r²SCAN+U predicts that NdCu3Fe4O12 in Im-3 (gap: HSE06, wavelength: 589, thickness: 30) (remark: 4f levels left out) has a calculated Kane energy E_P of the lowest direct interband transition of 0.21 eV.

r²SCAN+rVV10 predicts that AsS2 in C2/m has a calculated Kane energy E_P of the lowest direct interband transition of 1.41 eV and a calculated energy of the absorption threshold above the fundamental gap of 0.31 eV.